DFT results

Compound & Symmetry & Functional & Result \\
\hline
Sc6In5Ga & Cmmm & r2SCAN & scandium 3d occupation number per atom 1.9; mean energy of the filled scandium 3d states measured from the Fermi level -1.48 eV; indium 5s occupation number per atom 1.1; mean energy of the filled indium 5s states measured from the Fermi level -5.97 eV; indium 5p occupation number per atom 2.4; mean energy of the filled indium 5p states measured from the Fermi level -2.59 eV \\
BiFeO3 & R-3c & r2SCAN+U & bismuth 6s occupation number per atom 1.8; Bi 6s-band center vs. VBM (occupied states) -8.83 eV; bismuth 6p occupation number per atom 1.3; Bi 6p-band center vs. VBM (occupied states) -3.87 eV; iron 3d occupation number per atom 5.7; Fe 3d-band center vs. VBM (occupied states) -5.57 eV \\
CuTh$_{2}$ & I4/mcm, tetragonal & r2SCAN & thorium 6d occupation number per atom 3.0; mean energy of the filled thorium 6d states measured from the Fermi level -1.56 eV; thorium 5f occupation number per atom 0.4; mean energy of the filled thorium 5f states measured from the Fermi level -1.05 eV; copper 3d occupation number per atom 9.6; mean energy of the filled copper 3d states measured from the Fermi level -3.43 eV \\
Sr$_{2}$RbF$_{6}$ & Fmmm, orthorhombic & r2SCAN & rubidium 4p occupation number per atom 6.0; mean energy of the filled rubidium 4p states measured from the Fermi level -6.73 eV; fluorine 2p occupation number per atom 5.7; mean energy of the filled fluorine 2p states measured from the Fermi level -1.21 eV \\
UNa$_{5}$O$_{5}$ & C2/m, monoclinic & r2SCAN+U & uranium 6d occupation number per atom 1.7; U 6d-band center vs. VBM (occupied states) -3.76 eV; uranium 5f occupation number per atom 2.6; U 5f-band center vs. VBM (occupied states) -1.47 eV; oxygen 2p occupation number per atom 5.0; O 2p-band center vs. VBM (occupied states) -2.67 eV \\
Ir$_{2}$SrSi$_{2}$ & Fddd, orthorhombic & r2SCAN & iridium 5d occupation number per atom 8.2; mean energy of the filled iridium 5d states measured from the Fermi level -3.88 eV; silicon 3p occupation number per atom 2.9; mean energy of the filled silicon 3p states measured from the Fermi level -4.34 eV \\
GaPtZr$_{2}$ & P2$_{1}$/m, monoclinic & r2SCAN & gallium 4p occupation number per atom 2.6; mean energy of the filled gallium 4p states measured from the Fermi level -2.47 eV \\
C$_{6}$H$_{9}$Br$_{2}$IN$_{2}$ & P$\bar{1}$, triclinic & r2SCAN+rVV10 & iodine 5p occupation number per atom 4.8; I 5p-band center vs. VBM (occupied states) -1.53 eV; bromine 4p occupation number per atom 5.4; Br 4p-band center vs. VBM (occupied states) -1.57 eV \\
Ru$_{2}$Sb$_{3}$P & Pm, monoclinic & r2SCAN & phosphorus 3p occupation number per atom 3.4; P 3p-band center vs. VBM (occupied states) -3.58 eV \\
CuSrBaGe & R3m, rhombohedral & r2SCAN+rVV10 & germanium 4p occupation number per atom 4.1; mean energy of the filled germanium 4p states measured from the Fermi level -1.95 eV \\
C$_{13}$H$_{15}$AlN$_{2}$ & P$\bar{1}$, triclinic & r2SCAN+rVV10 & nitrogen 2p occupation number per atom 3.6; N 2p-band center vs. VBM (occupied states) -5.27 eV; hydrogen 1s occupation number per atom 0.6; H 1s-band center vs. VBM (occupied states) -5.66 eV; aluminum 3p occupation number per atom 1.0; Al 3p-band center vs. VBM (occupied states) -3.21 eV \\
MoSn$_{2}$Ba$_{3}$O$_{9}$ & C2/m, monoclinic & r2SCAN+U & barium 5p occupation number per atom 5.9; Ba 5p-band center vs. VBM (occupied states) -11.72 eV; tin 5s occupation number per atom 0.6; Sn 5s-band center vs. VBM (occupied states) -8.06 eV; tin 5p occupation number per atom 0.9; Sn 5p-band center vs. VBM (occupied states) -5.36 eV \\
InScY$_{4}$ & P2$_{1}$/m, monoclinic & r2SCAN & indium 5p occupation number per atom 2.6; mean energy of the filled indium 5p states measured from the Fermi level -1.67 eV \\
InAg$_{5}$Ba$_{6}$ & Immm, orthorhombic & r2SCAN & indium 5p occupation number per atom 3.2; mean energy of the filled indium 5p states measured from the Fermi level -0.84 eV \\
VPrGe$_{3}$ & P6$_{3}$/mmc, hexagonal & r2SCAN & germanium 4p occupation number per atom 2.8; mean energy of the filled germanium 4p states measured from the Fermi level -3.12 eV \\
Co$_{9}$FeTa$_{2}$ & P4/mmm, tetragonal & r2SCAN & tantalum 5d occupation number per atom 4.1; mean energy of the filled tantalum 5d states measured from the Fermi level -3.41 eV; iron 3d occupation number per atom 6.7; mean energy of the filled iron 3d states measured from the Fermi level -3.03 eV; cobalt 3d occupation number per atom 7.8; mean energy of the filled cobalt 3d states measured from the Fermi level -2.35 eV \\
Y4Rh3Si & Pmm2 & r2SCAN & yttrium 4d occupation number per atom 1.9; mean energy of the filled yttrium 4d states measured from the Fermi level -2.07 eV; rhodium 4d occupation number per atom 8.5; mean energy of the filled rhodium 4d states measured from the Fermi level -2.30 eV; silicon 3p occupation number per atom 3.0; mean energy of the filled silicon 3p states measured from the Fermi level -2.51 eV \\
Tutton salt Tl$_{2}$Zn(SO$_{4}$)$_{2}$·6H$_{2}$O & - & r2SCAN & hydrogen 1s occupation number per atom 0.4; H 1s-band center vs. VBM (occupied states) -7.09 eV; sulfur 3p occupation number per atom 1.2; S 3p-band center vs. VBM (occupied states) -5.86 eV; oxygen 2p occupation number per atom 5.0; O 2p-band center vs. VBM (occupied states) -3.25 eV \\
U$_{3}$Tl$_{2}$SbO$_{12}$ & C2/m, monoclinic & r2SCAN+U & uranium 5f occupation number per atom 2.4; U 5f-band center vs. VBM (occupied states) -2.41 eV; antimony 5s occupation number per atom 0.7; Sb 5s-band center vs. VBM (occupied states) -8.83 eV; antimony 5p occupation number per atom 1.0; Sb 5p-band center vs. VBM (occupied states) -5.29 eV \\
TaLi$_{3}$O$_{4}$ & P2/c, monoclinic & r2SCAN & tantalum 5d occupation number per atom 2.4; Ta 5d-band center vs. VBM (occupied states) -3.30 eV; oxygen 2p occupation number per atom 5.1; O 2p-band center vs. VBM (occupied states) -1.80 eV \\
V$_{2}$HfO$_{6}$ & C2/m, monoclinic & r2SCAN+U & hafnium 5d occupation number per atom 1.6; Hf 5d-band center vs. VBM (occupied states) -5.10 eV; vanadium 3d occupation number per atom 3.0; V 3d-band center vs. VBM (occupied states) -3.93 eV; oxygen 2p occupation number per atom 4.9; O 2p-band center vs. VBM (occupied states) -4.28 eV \\
HgKCs$_{2}$Br$_{5}$ & Cmc2$_{1}$, orthorhombic & r2SCAN+rVV10 & cesium 5p occupation number per atom 6.0; Cs 5p-band center vs. VBM (occupied states) -6.43 eV; potassium 3p occupation number per atom 6.0; K 3p-band center vs. VBM (occupied states) -11.73 eV; mercury 5d occupation number per atom 10; Hg 5d-band center vs. VBM (occupied states) -5.50 eV \\
CaAg2Al2 & I4/mmm & r2SCAN & silver 4d occupation number per atom 9.8; mean energy of the filled silver 4d states measured from the Fermi level -5.58 eV; aluminum 3p occupation number per atom 2.5; mean energy of the filled aluminum 3p states measured from the Fermi level -2.95 eV \\
MoCr3Ga2C2 & P3m1 & r2SCAN & gallium 4p occupation number per atom 2.2; mean energy of the filled gallium 4p states measured from the Fermi level -3.43 eV; carbon 2p occupation number per atom 3.3; mean energy of the filled carbon 2p states measured from the Fermi level -4.79 eV \\